{"compound": "KMnAuS₂", "space_group": "Cmme", "method": "r2SCAN+rVV10", "volume [Å^3/atom]": 23}
{"compound": "BaIn₂As₂O₇", "space_group": "R32", "method": "r2SCAN", "As–O nearest-neighbor distance [Å]": 1.78, "In–O nearest-neighbor distance [Å]": 1.96, "Ba–O nearest-neighbor distance [Å]": 2.76}
{"compound": "Zn(NH₃)₂Cl₂", "space_group": "Ima2", "lab value": "Zn(NH3)2Cl2 (Imma): refractive index = 1.585 (at 589 nm, least principal value)", "method": "r2SCAN+rVV10 shifted to the HSE06 gap", "n (E ∥ a, λ = 589 nm)": 1.64, "index of refraction along b at a wavelength of 589 nm": 1.67, "n (E ∥ c, λ = 589 nm)": 1.69}
{"compound": "Nb₅Mo₄Co", "space_group": "P4/mmm", "method": "r2SCAN with spin–orbit coupling", "magnetic polarization J (spin only) [T]": 0.10}
{"compound": "GdYMn₂Fe₂Si₄", "space_group": "C222", "method": "r2SCAN", "remark": "doubtful", "compression modulus [GPa]": 105}
{"compound": "NbFePd₄", "space_group": "Cmmm", "method": "r2SCAN", "niobium site moment [μB]": -0.45, "iron site moment [μB]": 3.04}
{"compound": "CsCu₂MoBr₈", "space_group": "C2/m", "method": "r2SCAN+U+rVV10", "magnetic polarization J [T]": 0.031, "spin polarization at the Fermi level [%]": 100}
{"compound": "InGa₃Al₂N₆", "space_group": "C2", "system": "C_N (site 1 of 3), 1 of 18 replaced", "method": "HSE06", "computed energy of the lowest unoccupied state relative to the highest occupied state [eV]": 1.402, "total spin magnetic moment of the cell [μB]": 1, "largest on-site spin moment [μB]": 0.403}
{"compound": "Sr₂RuIO₆", "space_group": "P-1", "method": "r2SCAN+rVV10", "volume [Å^3/atom]": 15}
{"compound": "AlN", "space_group": "Fm-3m", "system": "at 600 K", "method": "r2SCAN", "third- to second-order force ratio F_3/F_2 in percent at classical thermal displacements": 14, "percent 4-phonon contribution to τ⁻¹ of heat-carrying phonons": 12, "coherence contribution to lattice thermal conductivity in percent": 2}
{"compound": "Rb2WBr4F2", "space_group": "C2/m", "method": "r2SCAN+U+rVV10", "E_hull [meV per atom]": 22, "density [g/cc]": 4.82}
{"compound": "Sr₃Ag₄Si₄", "space_group": "Immm", "method": "r2SCAN", "volume-normalised absorption cross-section of a small spherical particle in water over 400–700 nm [μm²/μm³]": 23, "volume-normalised absorption cross-section of a small spherical particle in water over 700–1350 nm [μm²/μm³]": 11}
{"compound": "zirconium ditelluride", "space_group": "R-3m", "method": "rev-vdW-DF2", "C13 [GPa]": 10.60, "C33 [GPa]": 34.81, "C44 [GPa]": 4.46, "ν_H": 0.293}
{"compound": "CaAgGaF₆", "space_group": "P-31c", "system": "p-type carriers", "method": "r2SCAN with spin–orbit coupling", "remark": "The holes are so heavy that they may hop rather than move in bands, which the calculation assumes", "Seebeck coefficient at 900 K and a carrier concentration of 1e+18 cm⁻³ [μV K⁻¹]": 867, "Seebeck coefficient at 900 K and a carrier concentration of 1e+19 cm⁻³ [μV K⁻¹]": 668, "Seebeck coefficient at 900 K and a carrier concentration of 1e+20 cm⁻³ [μV K⁻¹]": 470, "Seebeck coefficient at 900 K and a carrier concentration of 1e+21 cm⁻³ [μV K⁻¹]": 270}
{"compound": "Cs2Ag2HfS4", "space_group": "C222", "method": "PBEsol", "heat of formation [eV per atom]": -1.1}
{"compound": "CuAl2-type iron digermanide", "method": "PBEsol", "maximum current spin polarization in any direction (electron–phonon scattering only) [%]": 0.00, "unsigned mean current spin polarisation with phonon scattering alone [%]": 0.00, "phonon-limited electrical resistivity at 300 K in the lowest-resistivity direction [micro-ohm cm]": 37.96}